First-principles data

With r²SCAN, we obtain for melt-quenched amorphous arsenic-selenium-sulfur (7 at.% As, 22 at.% Se and 71 at.% S) (remark: a learned potential made the glass) a low-frequency dielectric constant of 5.73.

With r²SCAN+U, we obtain for Sr₂PbMnO₆ (P2₁/c, monoclinic) an electron effective mass of 0.78 m0.

With r²SCAN, we obtain for Bi₆Cr₅Se₁₆ (P1̄, triclinic) a magnetization of 0.26 T and a spin polarization at E_F of 16 %.

Calculations on vivianite-type Co₃(PO₄)₂·8H₂O with HSE yield a calculated energy band gap of 4.24 eV.

With r²SCAN + spin-orbit coupling, we obtain for mobile holes (h⁺) in Ca₂Mg₂As₂O (I4/mmm, tetragonal) a Seebeck coefficient at 600 K and a carrier concentration of 1e+18 cm⁻³ of 642 uV/K, a Seebeck coefficient at 600 K and a carrier concentration of 1e+19 cm⁻³ of 445 uV/K, a Seebeck coefficient at 600 K and a carrier concentration of 1e+20 cm⁻³ of 260 uV/K and a Seebeck coefficient at 600 K and a carrier concentration of 1e+21 cm⁻³ of 126 uV/K.

Calculations on Na3AmI6 (C2) with r²SCAN+rVV10 yield a maximum spin moment within an atomic sphere of 6.04 μ_B.

Calculations on Rb₃IO₄ (Imm2, orthorhombic) with r²SCAN yield a principal EFG component V_zz at the I site of -43.1 ×10²¹ V/m², an iodine electric field gradient (EFG) asymmetry parameter of 0.15, an abs(C_Q) for I of 717 MHz and a highest I NQR frequency of 214 MHz.

Calculations on V₂Ru₂PtAu₃ (Fmmm, orthorhombic) with SevenNet-l3i5 (machine-learned potential) yield a formation energy per atom of 0.07 eV/atom.

With r²SCAN+rVV10, we obtain for Cu₂P₈Se₃Br₂ (Pbcm, orthorhombic) a CB effective mass m_n* within the layers of 0.88 m0, a density-of-states mass of conduction electrons of 0.82 m0, an effective DOS N_c (T = 300 K) of 1.9e+19 cm^-3, a gap to the next-higher conduction band of 0.01 eV, a hole eff. mass of 2.7 m0 and a hole mass m_h along the layers of 2.1 m0.

Calculations on TbNiAl₂ (Cmcm, orthorhombic) with r²SCAN yield an ω_p (E ∥ a) of 4.7 eV, a Drude plasma frequency along b of 3.8 eV and a Drude plasma energy ħω_p in the c direction of 3.1 eV.

Calculations on conduction-band electrons in La₆ZnGe₂S₁₄ (P3, trigonal) with HSE06 + spin-orbit coupling yield a peak thermoelectric power factor per relaxation time at room temperature of 6.8 ×10¹⁰ W/(m K² s) and a peak thermoelectric power factor per relaxation time at 600 K of 13 ×10¹⁰ W/(m K² s).

Calculations on a disordered solid solution of MoₓV₁₋ₓB (x = 0.233) (Cmcm, orthorhombic) with r²SCAN yield a V/N of 9.3 Å3/atom.

Calculations on a substitutional vanadium impurity at the Ru site in ruthenium monoboride (P6̄m2, hexagonal) (on 1 of 18 sublattice sites) with r²SCAN+SOC yield an electronic DOS in a window of about ±0.4 eV centered on the Fermi energy of 0.344 states/eV per atom.

With r²SCAN, we obtain for In₄AlAs₃Sb₂ (R3m, rhombohedral) (biaxially strained by -0.75% in the (0001) plane) a softest optical mode frequency at q = 0 (negative if unstable) of 28.59 cm⁻¹.

With r²SCAN, we obtain for Ba₂Cu₂CoO₂Se₂ (I4/mmm, tetragonal) (remark: doubtful: the run may have ended in a false, metastable or unconverged electronic or spin state) a softest optical mode frequency at q = 0 (negative if unstable) of 33.58 cm⁻¹.

Calculations on LaZrCu2 (P4/mmm) with r²SCAN yield an unscreened free-electron (Drude) plasma energy of 4.90 eV, a lowest principal unscreened plasma frequency of 4.48 eV, a lowest plasmon frequency of 12.53 eV, a localized surface plasmon resonance quality factor −ε_1/ε_2 at 633 nm of 0.15, a solar-weighted absorptance of an optically thick sample of 41 % and a visible transmittance T_vis at a film thickness of 10 nm of 32 %.

With r²SCAN+U, we obtain for ZnCoTeO₆ (P3̄1c, trigonal) (T = 600 K) an ω at 50% κ_ph accumulation (100 nm grains) of 87 cm⁻¹ and an ω at 90% κ_ph accumulation (100 nm grains) of 322 cm⁻¹.

Calculations on BaPtGe₂Si (I4mm, tetragonal) with r²SCAN yield an abs(C_Q) for Ge of 48.8 MHz, a highest Ge NQR frequency of 7.90 MHz, a principal EFG component V_zz at the Si site of -2.81 ×10²¹ V/m² and a silicon electric field gradient (EFG) asymmetry parameter of 0.00.

With r²SCAN+rVV10, we obtain for La3ScS6 (P21/m) an electron effective mass of 0.83 m0.

With r²SCAN, we obtain for NbNi₁₅Al₄ (P4/mmm, tetragonal) a formation energy per atom of -0.40 eV/atom.

Calculations on Be2Cm2GeO7 (P-421m) with HSE yield a calculated energy band gap of 5.22 eV.

With r²SCAN + spin-orbit coupling, we obtain for mobile holes (h⁺) in Sn₂TeS₆ (P3̄1m, trigonal) (remark: The undoped crystal's own electrons and holes change the coefficient by 10 μV/K or more up to 10¹⁸ per cm³ at 900 K, and the second set's often at heavier doping and lower temperature too. Those values hang on the gap, and on giving electrons and holes the same relaxation time. r2SCAN usually makes a gap too narrow. HSE06 gives these bands a gap of 1.36 eV) a peak thermoelectric power factor per relaxation time at room temperature of 6.3 ×10¹⁰ W/(m K² s), a peak thermoelectric power factor per relaxation time at 600 K of 19 ×10¹⁰ W/(m K² s) and a peak thermoelectric power factor per relaxation time at 900 K of 33 ×10¹⁰ W/(m K² s).

With r²SCAN, we obtain for the (100) surface of HfWSi (Pnma) (ending in Si over W) a surface energy per unit area of 2.94 J/m².

With HSE, we obtain for Cu2In2B (Immm) a formation energy per atom of 0.40 eV/atom.

With r²SCAN+U, we obtain for FeIn(BO3)2 (R-3) (at 300 K) a κ_L along a in a single 100 nm grain of 9.0 W/mK, an intragranular κ_lat along the b axis (grain size 100 nm) of 9.0 W/mK and a lattice thermal conductivity along the c axis within a single 100 nm grain of 6.3 W/mK.

With derived from diffusion Monte Carlo on cohesion (with LDA's fixed nodes) and from the RPA on formation and cohesion (on r²SCAN's orbitals), we obtain for Mg₃SeS₂ (Cc, monoclinic) an amount by which the random phase approximation underestimates the cohesive energy of 0.18 eV/atom.

With r²SCAN+rVV10, we obtain for BaTi₂O₅ (101̄) on KMgF₃ (110) an interfacial work of separation of 1.42 J/m², a shortest interatomic distance across the interface of 2.00 Å and an interface dipole (ID) of -0.08 eV.

Calculations on TaP4S6Cl5 (P-1) with r²SCAN+rVV10 yield a hole mass m_h at 20 degrees from [11̄0] of 5.7 m0, a hole mass m_h at 14 degrees from [110] of 7.0 m0 and a hole band mass in a direction inclined at 10° to [001] of 18 m0.

Calculations on Y₂MgRu (P4/mmm, tetragonal) with r²SCAN yield a ρλ along the worst axis of 22.4 ×10⁻¹⁶ Ω m².

Calculations on BaDy2PdO5 (P4/mbm) with r²SCAN yield a K/μ of 2.10, a longitudinal speed of sound of 5.32 km s⁻¹, a v_t of 2.87 km s⁻¹, an average acoustic velocity of 3.21 km s⁻¹, a Θ_D of 398 K and an amorphous limit of the lattice thermal conductivity of 1.1 W/mK.

With r²SCAN, we obtain for Dy₃Co₂Ge₄ (C2/m, monoclinic) an ω_p of 2.19 eV, an rms band velocity at the Fermi level of 2.75 ×10⁵ m/s, a λ × ρ_0 of 30.8 ×10⁻¹⁶ Ω m², a min. plasma freq. of 1.70 eV, a maximum Drude plasma frequency of 2.55 eV and a resistivity–mean free path product along the best axis of 23.9 ×10⁻¹⁶ Ω m².

With HSE, we obtain for the (100) surface of NbRhNi (Amm2) (17.3 Å film) a vacuum work function of 4.40 eV.